Computed values

orthorhombic LiCuVO4 | r2SCAN | unit-cell volume 283.6 Å³ | number of atoms in the cell 28
HfSeH2 (I4mm, no. 107) | r2SCAN | volume of the conventional unit cell 102.0 Å³ | number of atoms in the cell 8 | volume per atom 12.75 Å³
PbZn2PAs (P4mm, no. 99) | PET-OMAD-S (machine-learned potential) | cell volume V (Z = 1) 114.5 Å³ | volume per atom 22.90 Å³
Ti3ZnGa8 (P4/mmm, no. 123) | r2SCAN | conventional cell volume (12 atoms) 182.2 Å³
ordered Sn0.375Si0.625 (I-42m, no. 121) | vdW-DF3-opt2 | conventional cell volume 408.7 Å³ | number of atoms in the cell 16
CeTeCl (P4/nmm, no. 129) | rMS-RPBEl | cell volume V (Z = 2) 169.2 Å³ | volume per atom 28.21 Å³
ordered Sr1.5Ca0.5Ga (P4/mmm, no. 123) | SevenNet-0 (machine-learned potential) | volume of the unit cell 212.1 Å³ | number of atoms in the cell 6 | volume per atom 35.36 Å³
TiO2 (Pnma, no. 62) | PBEsol | unit cell volume (12 atoms) 198.0 Å³ | volume per atom 16.50 Å³
Pd4Ag3Zn2 (C2/m) | r2SCAN | volume of the unit cell 275.8 Å³ | number of atoms in the cell 18 | volume per atom 15.32 Å³
Pb2CdZnSe4 (Pmmm, no. 47) | vdW-DF2 | unit-cell volume 232.2 Å³ | number of atoms in the cell 8
EuBS3O12 (C2/c, no. 15) | r2SCAN | unit cell volume 1746 Å³ | number of atoms in the cell 136
IrAlO4 (Cmmm, no. 65) | PBEsol | cell volume V (Z = 2) 117.9 Å³